r²SCAN predicts that GaMo4Se8 in R3m has an electron effective mass for density of states calculations of 3.3 m₀, a Nc at 300 K of 1.5e+20 cm^-3, a ΔE to next CB (same spin) of 0.80 eV, a ΔE from CBM to opposite-spin CBM of 0.75 eV, a mh* of 7.1 m₀ and a density of states effective mass of holes of 7.7 m₀.

r2SCAN+rVV10 gives AgScP2Se6 in P-31c an electron effective mass for density of states calculations of 7.0 m₀, a Nc at 300 K of 4.7e+20 cm^-3, an energy difference between the first and second conduction bands of 0.00 eV, a mh* of 1.7 m₀, a density of states effective mass of holes of 5.1 m₀ and a NV (300 K) of 2.9e+20 cm^-3.

r2SCAN+rVV10 predicts that trigonal Rb3AgMg2Cl8 in P-3m1, no. 164 has an electron effective mass for density of states calculations of 0.45 m₀, a Nc at 300 K of 7.7e+18 cm^-3, an energy difference between the first and second conduction bands of 1.57 eV, a mh* of 8.1 m₀, a density of states effective mass of holes of 20 m₀ and a NV (300 K) of 2.3e+21 cm^-3.

r²SCAN predicts that rhombohedral Pb4Gd3BiO14 in R-3m, no. 166 has an electron effective mass for density of states calculations of 0.45 m₀, a Nc at 300 K of 7.5e+18 cm^-3, a ΔE to next CB (same spin) of 1.92 eV, a ΔE from CBM to opposite-spin CBM of 0.02 eV, a mh* of 1.6 m₀ and a density of states effective mass of holes of 2.1 m₀.

r²SCAN gives monoclinic Na2ZnBe2O4 in C2/m, no. 12 an electron effective mass for density of states calculations of 0.44 m₀, a Nc at 300 K of 7.3e+18 cm^-3, an energy difference between the first and second conduction bands of 2.55 eV, a mh* of 1.7 m₀, a density of states effective mass of holes of 4.3 m₀ and a NV (300 K) of 2.2e+20 cm^-3.

r²SCAN predicts that tetragonal SiO2 in I4/mmm, no. 139 has an electron effective mass for density of states calculations of 0.63 m₀, a Nc at 300 K of 1.2e+19 cm^-3, an energy difference between the first and second conduction bands of 1.45 eV, a mh* of 3.2 m₀, a density of states effective mass of holes of 6.8 m₀ and a NV (300 K) of 4.5e+20 cm^-3.

r2SCAN+U predicts that BiCo3O8 in C2/m has an electron effective mass for density of states calculations of 1.2 m₀, a Nc at 300 K of 3.4e+19 cm^-3, a ΔE to next CB (same spin) of 0.09 eV, a mh* of 2.7 m₀, a density of states effective mass of holes of 3.9 m₀ and a NV (300 K) of 1.9e+20 cm^-3.

r2SCAN+U predicts that monoclinic RaMnOsO6 in C2, no. 5 has an electron effective mass for density of states calculations of 7.0 m₀, a Nc at 300 K of 4.7e+20 cm^-3, a ΔE to next CB (same spin) of 0.22 eV, a mh* of 6.6 m₀, a density of states effective mass of holes of 10 m₀ and a NV (300 K) of 7.9e+20 cm^-3.